With PET-OMat-S (machine-learned potential), we obtain for InZrCu4 in F-43m a lowest q = 0 optical phonon frequency ν_opt (minus sign if imaginary) of 93.25 cm^-1.